When CrPdPt3 (C2/m) is calculated with r²SCAN, the modulus of the Cr atomic spin moment with SO coupling is 2.92 Bohr magnetons.

We ran HSE on Ba2ScPaO6 (Fm-3m) and found that its theoretical VBM–CBM gap is 5.4 eV.

We ran PBEsol+DMFT at 600 K with a fixed double counting on Sc4Fe7Si (P-3m1) (double counting: fixed, bands: pbesol, kelvin: 600) and found that its magnetic-ion share of the DMFT DOS at the gap edge where that share is smaller (0 if gapless or if a wide band sets the gap) is 0.00 %.

When C10H10N2NiS8 (P21/c) is calculated with HSE, the theoretical VBM–CBM gap is 0.3 eV.